Compound & Space group & Functional & Volume of the conventional unit cell (Z = 4) [Å³] \\
\hline
magnesium sulfide (MgS) & P6_3mc, No. 186 & CHGNet 0.3.0 (machine-learned potential) & 184.8 \\